Simulation summary

compound	space group	functional	result
La2Y3Bi4Sb	Imm2	MACE-MPA-0 (machine-learned potential)	unit cell volume 671.7 Å³; number of formula units Z 2
CsNb6S8	P-3	DFT (r2SCAN)	unit cell volume (15 atoms) 283.5 Å³
Tm2Cu2In	P4/mbm	DFT (r2SCAN)	unit cell volume 200.6 Å³; number of atoms in the cell 10; volume per atom 20.06 Å³
TlYP2Se6	P21	r²SCAN+rVV10	unit cell volume (Z = 2) 518.2 Å³